Simulation summary

Calculations on L12 MnPt3 in Pm-3m with the RPA on formation and cohesion (on r²SCAN's orbitals) yield a cohesive energy in the random-phase approximation of 5.31 eV/atom.